Computed values

BaI4 (barium iodide) (Cm) was studied in a fit to the RPA's screening (on r2SCAN's bands), where its range-separation parameter μ equals 1.11 Å⁻¹.

Within a fit to the RPA's screening (on r2SCAN's bands), Li3PS4 (R3m) is found to have a range-separation parameter μ of 1.23 Å⁻¹.

Within a fit to the RPA's screening (on r2SCAN's bands), Mg9Se8Br2 (R-3m) is found to have a range-separation parameter μ of 1.22 Å⁻¹.

Within a fit to the RPA's screening (on r2SCAN's bands), Pb2CdF6 (P-62m) is found to have a range-separation parameter μ of 1.38 Å⁻¹.

Within a fit to the RPA's screening (on r2SCAN's bands), Bi2HgSe2Cl4 (C2/m) is found to have a range-separation parameter μ of 1.21 Å⁻¹.

Within a fit to the RPA's screening (on r2SCAN's bands), LiCu3S2 (lithium copper sulfide) (P-4m2) is found to have a range-separation parameter μ of 1.33 Å⁻¹.

CaBe2F6 (calcium beryllium fluoride) (P2) was studied in a fit to the RPA's screening (on r2SCAN's bands), where its range-separation parameter μ equals 1.50 Å⁻¹.

Within a fit to the RPA's screening (on r2SCAN's bands), lithium hydride (LiH) (P63/mmc) is found to have a range-separation parameter μ of 1.12 Å⁻¹.

Within a fit to the RPA's screening (on r2SCAN's bands), ordered BeIn0.75Al1.25S4 (Pm) is found to have a range-separation parameter μ of 1.29 Å⁻¹.

Within a fit to the RPA's screening (on r2SCAN's bands), SrY2Se4 (strontium yttrium selenide) (C2/m) is found to have a range-separation parameter μ of 1.20 Å⁻¹.

CsCl-type TlBr (Pm-3m) was studied in a fit to the RPA's screening (on r2SCAN's bands), where its range-separation parameter μ equals 1.18 Å⁻¹.